Calculated properties

With DFT-PBEsol, we obtain for GaAl₃PAs₂Sb (Cm, No. 8) (remark: doubtful) a conduction-band effective mass of 0.32 m₀.
Calculations on OsK₂O₄ (Amm2, No. 38) with DFT (r2SCAN) yield a highest magnetic moment on any atom of 0.67 μB, a net magnetization of 0.00 T and an energy change from FM to the most stable non-FM ordering of -57 meV per magnetic atom.